Computed values

| crystal | symmetry | method | result |
|---|---|---|---|
| Mg2PtAu | #123 | r²SCAN | free-carrier plasma energy without interband screening 7.39 eV; smallest principal Drude plasma energy ħω_p 6.84 eV; lowest-energy plasmon 15.49 eV; Q_LSP (−ε′/ε″) at 633 nm 1.2; α_s (opaque sample) 20 %; T_lum (film thickness 10 nm) 26 % |
| Ca3Ag2Ge | #164 | r²SCAN | free-carrier plasma energy without interband screening 3.32 eV; smallest principal Drude plasma energy ħω_p 3.15 eV; lowest-energy plasmon 11.25 eV; Q_LSP (−ε′/ε″) at 633 nm 0.49; α_s (opaque sample) 39 %; T_lum (film thickness 10 nm) 40 % |
| PdPt12Sn3 | #123 | r²SCAN | free-carrier plasma energy without interband screening 3.15 eV; smallest principal Drude plasma energy ħω_p 1.98 eV; lowest-energy plasmon 23.10 eV; Q_LSP (−ε′/ε″) at 633 nm 0.07; α_s (opaque sample) 38 %; T_lum (film thickness 10 nm) 16 % |
| SrLaB12 | #123 | r²SCAN | free-carrier plasma energy without interband screening 4.07 eV; smallest principal Drude plasma energy ħω_p 3.59 eV; lowest-energy plasmon 1.44 eV; width of the transparent region above the plasmon frequency 0.66 eV; α_s (opaque sample) 59 %; T_lum (film thickness 10 nm) 69 % |